According to r2SCAN meta-GGA, hexagonal Eu3ReO6(BO3) [P63] has a volume of 12.8 Å³ per atom.
According to r2SCAN meta-GGA, Ag at the Ru position in hexagonal Ba3ZrRu2O9 [P63/mmc] (1 out of 4) has a ΔE_sub of 3.99 eV.
According to r2SCAN meta-GGA, rhombohedral Mg2NbN3 [R3c] has a net magnetization of 0.00 μ_B/atom.
According to HSE06 hybrid DFT, Au migration by the interstitial mechanism in Si [Fd-3m] (diamond-cubic, charge +1) has a migration barrier for 3D diffusion of 0.11 eV.
At the r2SCAN meta-GGA level, orthorhombic Y3Au7Si4 [Immm] shows an energy width of the hyperbolic regime of 0.00 eV, a CIELAB chroma C*ab of 3.7, a lightness L* of 81, a CIE a* of 0.00, a b* component in CIE L*a*b* color space of 4 and a plasma energy (minimum over polarisation directions) of 2.72 eV.
At the r²SCAN with HSE06 band edges level, F at the O position in β-Li3PO4 (under growth conditions most conducive to the defect, on the 2a site at (0, 0.82, 0.83)) (remark: further charges may be stable) shows a defect formation energy ΔHD,q (q = +1, EF = EV) of -2.47 eV, a defect formation energy ΔHD,q (q = 0, EF = EV) of 2.63 eV and a defect formation energy ΔHD,q (q = -1, EF = EV) of 7.68 eV.
At the a learned potential, in random cells that it relaxed and DFT didn't level, tetragonal W4Al [I4/m] shows an ordering energy from a machine-learning potential, with cells relaxed by the potential rather than by DFT of 26 meV atom⁻¹.
At the r2SCAN meta-GGA level, tetragonal YHfPd2 [P4/mmm] shows a computed band gap with SOC of 0.00 eV.
According to r2SCAN meta-GGA, rhombohedral ZnInGaO4 [R3m] has a largest component of the Pockels tensor of 0.64 pm/V, a maximum n³r of 5.24 pm/V and a maximum n³r/ε with ε along the applied field of 0.46 pm/V.
According to HSE06 with spin–orbit coupling, hole-type charge carriers in rhombohedral MgHfO3 [R-3] has a peak thermoelectric power factor per relaxation time at 300 K of 33 ×10¹⁰ W/(m K² s), a peak thermoelectric power factor per relaxation time at 600 K of 31 ×10¹⁰ W/(m K² s) and a peak thermoelectric power factor per relaxation time at 900 K of 29 ×10¹⁰ W/(m K² s).
According to DFT (PBEsol), tetragonal Ba2PtSe [P4/mmm] (remark: doubtful) has an average ε∞ of 8.466 and a n_avg (long-wavelength limit, mean over directions) of 2.910.
At the r²SCAN+rVV10 level, RuAl(110) on top of AlInP2(112) [zincblende (110)] shows a minimum interfacial distance of 2.28 Å and an interface dipole potential of 0.25 eV.